Computed values

Calculations on MgB2GeO6 (space group R-3) (+3% shear strain between [1-100] and [0001]) with TM yield a hole mass (harmonic mean over directions) of 1.469 m_e, an energy relative to the unstrained cell of 1.862 meV/atom and a shear stress of 2.390 GPa.

Calculations on Tl<sub>2</sub>PbZrTe<sub>4</sub> (space group C2/c, #15) with r2SCAN+rVV10 yield a nearest neighbours (Zr–Te) of 2.90 Å, a nearest neighbours (Pb–Te) of 3.19 Å and a nearest neighbours (Tl–Te) of 3.34 Å.